DFT results

Task: estimate the r2SCAN with HSE06's shift result for amorphous Si33Te67 (remark: a learned potential made the glass).
Answer: refractive index at 1550 nm 2.893

Task: estimate the r2SCAN with HSE06's shift result for amorphous Sb<sub>58</sub>Se<sub>42</sub> (remark: a learned potential made the glass).
Answer: refractive index at 1550 nm 4.739

Q: What does r2SCAN with HSE06's shift give for amorphous As<sub>19</sub>Ge<sub>6</sub>S<sub>75</sub> (remark: a learned potential made the glass)?
A: The refractive index at 1550 nm is 2.242.

Task: estimate the r2SCAN with HSE06's shift result for amorphous Ga<sub>22</sub>Ge<sub>5</sub>Te<sub>73</sub> (remark: a learned potential made the glass).
Answer: refractive index at 1550 nm 4.103

Task: estimate the r2SCAN with HSE06's shift result for amorphous Ge39Te37Se24 (remark: a learned potential made the glass).
Answer: refractive index at 1550 nm 3.791

Q: What does r2SCAN with HSE06's shift give for amorphous Sb<sub>59</sub>Se<sub>41</sub> (remark: a learned potential made the glass)?
A: The refractive index at 1550 nm is 4.495.

Q: What does r2SCAN with HSE06's shift give for amorphous Ge28Ga26Se46 (remark: a learned potential made the glass)?
A: The refractive index at 1550 nm is 3.336.

Q: What does r2SCAN with HSE06's shift give for amorphous Te<sub>0.9</sub>Sn<sub>0.1</sub> (remark: a learned potential made the glass)?
A: The refractive index at 1550 nm is 5.271.

Task: estimate the r2SCAN with HSE06's shift result for amorphous Ge<sub>19</sub>S<sub>59</sub>Te<sub>22</sub> (remark: a learned potential made the glass).
Answer: refractive index at 1550 nm 2.484

Task: estimate the r2SCAN with HSE06's shift result for amorphous Sb<sub>59</sub>Te<sub>41</sub> (remark: a learned potential made the glass).
Answer: refractive index at 1550 nm 5.616

Task: estimate the r2SCAN with HSE06's shift result for amorphous Ge<sub>28</sub>Sb<sub>19</sub>Se<sub>25</sub>Te<sub>28</sub> (remark: a learned potential made the glass).
Answer: refractive index at 1550 nm 4.342

Q: What does r2SCAN with HSE06's shift give for amorphous Ge<sub>40</sub>Se<sub>52</sub>Si<sub>8</sub> (remark: a learned potential made the glass)?
A: The refractive index at 1550 nm is 3.194.

Task: estimate the r2SCAN with HSE06's shift result for amorphous As<sub>7</sub>Ge<sub>42</sub>Se<sub>22</sub>Te<sub>29</sub> (remark: a learned potential made the glass).
Answer: refractive index at 1550 nm 4.020

Q: What does r2SCAN with HSE06's shift give for amorphous Ge<sub>17</sub>Se<sub>38</sub>Te<sub>45</sub> (remark: a learned potential made the glass)?
A: The refractive index at 1550 nm is 3.536.

Q: What does r2SCAN with HSE06's shift give for amorphous As<sub>30</sub>Ge<sub>24</sub>Te<sub>46</sub> (remark: a learned potential made the glass)?
A: The refractive index at 1550 nm is 4.155.

Q: What does r2SCAN with HSE06's shift give for amorphous Ge22Se78 (remark: a learned potential made the glass)?
A: The refractive index at 1550 nm is 2.449.